1. cubic Pr₂O₃(110)/cubic BaSnO₃(110): r2SCAN+rVV10 with HSE06 band edges (remark: 4f levels left out) valence offset (film less substrate) 0.729 eV, conduction offset (film less substrate) 3.19 eV